Calculated properties

NaMgNpCl6 (sodium magnesium neptunium chloride) [P-31c, #163]
functional: r2SCAN+rVV10
net moment: 0.4 μB per atom

Zn4B6O12Se [I-43m, #217]
functional: r2SCAN meta-GGA
largest shear thickness coupling k2: 0.0 %
largest clamped film e31f: 0.05 C/m²
largest harvesting figure: 0 GPa

Sc6Au2CO [Fm-3m, #225]
functional: r2SCAN meta-GGA
theoretical band gap with spin-orbit coupling: 0.00 eV

I-42d CuAlTe2(110) on P21/m TiS3(001)
functional: r2SCAN+rVV10 with HSE06 band edges
valence offset (film less substrate): 0.58 eV
conduction offset (film less substrate): 1.60 eV

ordered Hg0.25Zn0.75Se0.75S0.25 [R3m, #160]
functional: r2SCAN meta-GGA
theoretical band gap: 1.2 eV

Cs2AgMnCl6 (cesium silver manganese chloride) [I4/mmm, #139]
functional: HSE06 hybrid DFT
energy of formation: -1.5 eV per atom

rhombohedral bismuth triiodide, substitutional nickel impurity at the bismuth site (Ni_{Bi}), in equilibrium with the host's decomposition products
functional: r2SCAN+rVV10 with HSE06 band edges
formation energy with Fermi level in mid gap: 1.12 eV

Mg14NbCu [P-6m2]
functional: r2SCAN meta-GGA
mean Bader charge (Mg): 0.65 e
mean Bader charge (Nb): -6.53 e
mean Bader charge (Cu): -2.54 e

BaNd2NiO5 [Immm]
functional: r2SCAN+U
bulk over shear modulus: 2.08
longitudinal sound speed: 5.55 km/s
transverse sound speed: 3.00 km/s
mean sound speed: 3.35 km/s
Debye temperature: 406 K
minimum lattice thermal conductivity: 1.1 W/(m K)

Sr3Ga4Ge2 [C2/m]
functional: r2SCAN meta-GGA
mean interband ε2 from 800 to 2500 nm: 12

Au(O2)F4 [P-1, #2]
functional: r2SCAN+rVV10
sizes of spin moments (with spin-orbit coupling, O): 0.34 μB
net spin moment (with spin-orbit coupling): 1.04 μB per formula unit

P-6m2 TaN(10-10) on Fd-3m Co3O4(100)
functional: r2SCAN+rVV10
shortest distance across: 1.84 Å
interface dipole: 0.329 eV